First-principles data

F<sub>2</sub>NaO<sub>2</sub>V [P2<sub>1</sub>], Mg replacing Na
functional: r2SCAN with HSE06 band edges
remark: further charges may be stable
unpaired electrons (charge +1): 0.00
unpaired electrons (charge 0): 1

C<sub>8</sub>H<sub>10</sub>FeN<sub>4</sub>O<sub>6</sub>S<sub>2</sub> [P-1]
functional: r2SCAN+rVV10 shifted to the HSE06 gap
refractive index at 589 nm (at 60° from b): 1.55
refractive index at 589 nm (at 28° from a): 1.94
refractive index at 589 nm (at 35° from c): 1.99

ZnSe<sub>2</sub>O<sub>5</sub> (zinc diselenite) [Pbcn], at 600 K
functional: r2SCAN
cubic forces at classical thermal displacements percent of harmonic: 22
four phonon percent of heat carrying phonons scattering: 19
tunnelling percent of conductivity: 45

Mg<sub>7</sub>RuY<sub>3</sub> [P6<sub>3</sub>/mmc], Ir replacing Ru, 1 in 4
functional: HSE06
substitution energy: -1.03 eV